Calculated properties

Calculations on interstitial iron in zinc-blende indium monoarsenide (No. 216) with the study of a defect (r²SCAN+rVV10, against HSE06's band edges) yield a mid-gap defect formation energy in the most favourable chemical-potential limit of 1.55 eV and a formation energy of the interstitial with the Fermi level at midgap, referenced to the pure element of 1.55 eV.
With the study of a defect (r²SCAN, against HSE06's band edges), we obtain for interstitial hydrogen in PbLa₂S₄ (No. 122) a mid-gap defect formation energy in the most favourable chemical-potential limit of 1.40 eV and a formation energy of H_i⁺ at the VBM of 0.01 eV.
With the study of a defect (r²SCAN+rVV10, against HSE06's band edges), we obtain for interstitial hydrogen in HgBeTe₂ (No. 122) a mid-gap defect formation energy in the most favourable chemical-potential limit of 1.97 eV and a formation energy of H_i⁺ at the VBM of 1.10 eV.
With the study of a defect (r²SCAN, against HSE06's band edges), we obtain for P on S's site in Li2HgAl2S5 (C2) a mid-gap defect formation energy in the most favourable chemical-potential limit of 2.00 eV.
Calculations on a substitutional carbon impurity at the tellurium site in ScSb₃Te₆ (No. 166) with the study of a defect (r²SCAN+rVV10, against HSE06's band edges) yield a mid-gap defect formation energy in the most favourable chemical-potential limit of 3.83 eV.
Calculations on a substitutional iron impurity at the bismuth site in SrBi₂O₄ (No. 12) with the study of a defect (r²SCAN+rVV10, against HSE06's band edges) yield a mid-gap defect formation energy in the most favourable chemical-potential limit of 1.29 eV.
With the study of a defect (r²SCAN+rVV10, against HSE06's band edges, with one trapped carrier's self-interaction removed), we obtain for interstitial hydrogen in PdIn₂I₈ (No. 12) a mid-gap defect formation energy in the most favourable chemical-potential limit of 1.29 eV.
With the study of a defect (r²SCAN, against HSE06's band edges, with one trapped carrier's self-interaction removed), we obtain for a substitutional sodium impurity at the calcium site in Ca₃GeH₂ (No. 63) a mid-gap defect formation energy in the most favourable chemical-potential limit of 0.48 eV.